{"formula": "Cu3Au-type Mn3Ge", "case": "+1.6% biaxial strain in the (111) plane", "xc": "PBEsol+SOC", "net magnetization [μB per atom]": 1.8, "observed": "unstrained Mn3Ge (D0_22, I4/mmm): saturation moment per atom 0.23 μB (298 K, composition Mn3.4Ge)"}